Computed values

NaH2As3O9 [P-1] by r²SCAN -> second-order elastic constant C24 0.8 GPa, second-order elastic constant C25 -7.0 GPa, second-order elastic constant C26 -3.0 GPa, second-order elastic constant C34 -6.2 GPa, second-order elastic constant C35 10.0 GPa, second-order elastic constant C36 -2.2 GPa
Sr7Au3 [#186] by r²SCAN -> second-order elastic constant C11 36.1 GPa, second-order elastic constant C12 20.6 GPa, second-order elastic constant C13 15.4 GPa, second-order elastic constant C33 32.4 GPa, second-order elastic constant C44 7.3 GPa
Tl2Te3 (dithallium tritelluride) [#15] by r2SCAN+rVV10 -> second-order elastic constant C44 8.2 GPa, second-order elastic constant C55 13.5 GPa, second-order elastic constant C66 10.0 GPa, second-order elastic constant C15 -2.7 GPa, second-order elastic constant C25 0.2 GPa, second-order elastic constant C35 -1.3 GPa
SrNiPdAl5 [#44] by r²SCAN -> second-order elastic constant C44 47.9 GPa, second-order elastic constant C55 53.0 GPa, second-order elastic constant C66 72.4 GPa
double perovskite NaLa2TaO6 by r²SCAN -> second-order elastic constant C46 -0.9 GPa
Ca4Ni3C5 [#12] by r²SCAN -> second-order elastic constant C44 33.8 GPa, second-order elastic constant C55 79.9 GPa, second-order elastic constant C66 14.8 GPa, second-order elastic constant C15 -20.4 GPa, second-order elastic constant C25 -0.9 GPa, second-order elastic constant C35 -18.5 GPa
La2Ru2Zn [#71] by r²SCAN (remark: elastically unstable) -> second-order elastic constant C44 1.2 GPa, second-order elastic constant C55 -0.1 GPa, second-order elastic constant C66 -19.9 GPa
PtAl4B [#141] by r²SCAN -> second-order elastic constant C11 215 GPa, second-order elastic constant C12 123 GPa, second-order elastic constant C13 74.4 GPa, second-order elastic constant C33 234 GPa, second-order elastic constant C44 66.6 GPa, second-order elastic constant C66 76.9 GPa
AlAsO4 (aluminum arsenate) [#82] by r²SCAN -> second-order elastic constant C16 -0.6 GPa
Ta3Ru4Cu [Pmmm] by r²SCAN -> second-order elastic constant C11 360 GPa, second-order elastic constant C12 237 GPa, second-order elastic constant C13 221 GPa, second-order elastic constant C22 367 GPa, second-order elastic constant C23 161 GPa, second-order elastic constant C33 380 GPa
Sn2SbSe [P4mm] by r2SCAN+rVV10 -> second-order elastic constant C11 102 GPa, second-order elastic constant C12 45.3 GPa, second-order elastic constant C13 15.9 GPa, second-order elastic constant C33 68.1 GPa, second-order elastic constant C44 3.5 GPa, second-order elastic constant C66 55.2 GPa
Ni3Pt2 [#6] by r²SCAN -> second-order elastic constant C11 365 GPa, second-order elastic constant C12 142 GPa, second-order elastic constant C13 131 GPa, second-order elastic constant C22 378 GPa, second-order elastic constant C23 156 GPa, second-order elastic constant C33 348 GPa
La4In [I4/m] by r²SCAN -> second-order elastic constant C16 -3.7 GPa
La4PtSe2S [P2/m] by r2SCAN+rVV10 -> second-order elastic constant C46 10.2 GPa
Na5Ca2Al(PO4)4 [Cc] by r²SCAN -> second-order elastic constant C11 91.0 GPa, second-order elastic constant C12 30.9 GPa, second-order elastic constant C13 34.6 GPa, second-order elastic constant C22 116 GPa, second-order elastic constant C23 43.8 GPa, second-order elastic constant C33 107 GPa
Ag2GaAl6 [#71] by r²SCAN -> second-order elastic constant C11 123 GPa, second-order elastic constant C12 62.6 GPa, second-order elastic constant C13 70.4 GPa, second-order elastic constant C22 134 GPa, second-order elastic constant C23 90.0 GPa, second-order elastic constant C33 93.7 GPa
ScHfTi2N4 [#10] by r²SCAN -> second-order elastic constant C44 195 GPa, second-order elastic constant C55 199 GPa, second-order elastic constant C66 185 GPa, second-order elastic constant C15 -18.6 GPa, second-order elastic constant C25 19.1 GPa, second-order elastic constant C35 0.4 GPa
Zn2(O2)F4 [#12] by r2SCAN+rVV10 -> second-order elastic constant C46 -2.4 GPa
CuMgCoO4 [#74] by r2SCAN+U -> second-order elastic constant C11 324 GPa, second-order elastic constant C12 102 GPa, second-order elastic constant C13 156 GPa, second-order elastic constant C22 306 GPa, second-order elastic constant C23 166 GPa, second-order elastic constant C33 254 GPa
SrAg(SeO3)2 [#15] by r²SCAN -> second-order elastic constant C11 47.1 GPa, second-order elastic constant C12 30.5 GPa, second-order elastic constant C13 31.2 GPa, second-order elastic constant C22 101 GPa, second-order elastic constant C23 53.7 GPa, second-order elastic constant C33 85.0 GPa
Ag2HgSiSe2S2 [C2] by r²SCAN -> second-order elastic constant C44 15.7 GPa, second-order elastic constant C55 13.3 GPa, second-order elastic constant C66 19.1 GPa, second-order elastic constant C15 -4.3 GPa, second-order elastic constant C25 -0.9 GPa, second-order elastic constant C35 4.0 GPa
Mg2ZrZn4 [#71] by r²SCAN -> second-order elastic constant C44 51.3 GPa, second-order elastic constant C55 27.5 GPa, second-order elastic constant C66 47.4 GPa
Mg2CoGa3 [#63] by r²SCAN -> second-order elastic constant C11 127 GPa, second-order elastic constant C12 43.8 GPa, second-order elastic constant C13 54.9 GPa, second-order elastic constant C22 182 GPa, second-order elastic constant C23 38.2 GPa, second-order elastic constant C33 155 GPa
C8H4Br2O2 [#15] by r2SCAN+rVV10 -> second-order elastic constant C11 25.4 GPa, second-order elastic constant C12 9.3 GPa, second-order elastic constant C13 15.5 GPa, second-order elastic constant C22 18.7 GPa, second-order elastic constant C23 5.4 GPa, second-order elastic constant C33 21.0 GPa